Simulation summary

## CoTi2O5 (Cmcm)
harmonic phonons (r2SCAN+U, with PBEsol+U's Born charges) results
high-to-low edge ratio of the lowest vibrational band gap in r2SCAN with a Hubbard U correction (1 if no gap exists): 1
r2SCAN+U ZPE: 70.1 meV per atom
r2SCAN+U vibrational entropy S_vib at 298 K: 140.0 J/(mol K)
CV at 298 K (harmonic, r²SCAN+U): 149.6 J/(mol K)

## Cr8O21 (P1, #1)
harmonic phonons (r2SCAN+U, with PBEsol+U's Born charges) results
high-to-low edge ratio of the lowest vibrational band gap in r2SCAN with a Hubbard U correction (1 if no gap exists): 1.06
r2SCAN+U ZPE: 80.6 meV per atom
r2SCAN+U vibrational entropy S_vib at 298 K: 589 J/(mol K)
CV at 298 K (harmonic, r²SCAN+U): 505 J/(mol K)
harmonic CV per unit volume at 298 K from r2SCAN with a Hubbard U correction: 2.06 MJ/(m³·K)
measured: Cr8O21 (P-1): standard entropy = 512.96 J/(mol K) (298 K)

## BiCu3Co4O12 (Im-3, #204)
r2SCAN+U, harmonic results
high-to-low edge ratio of the lowest vibrational band gap in r2SCAN with a Hubbard U correction (1 if no gap exists): 1.08
r2SCAN+U ZPE: 75.6 meV per atom
r2SCAN+U vibrational entropy S_vib at 298 K: 318 J/(mol K)

## Ba15CaCu8O24 (C2)
harmonic phonons (r2SCAN+U, with PBEsol+U's Born charges) results
high-to-low edge ratio of the lowest vibrational band gap in r2SCAN with a Hubbard U correction (1 if no gap exists): 1
r2SCAN+U ZPE: 42.8 meV per atom
r2SCAN+U vibrational entropy S_vib at 298 K: 1354 J/(mol K)
CV at 298 K (harmonic, r²SCAN+U): 1061 J/(mol K)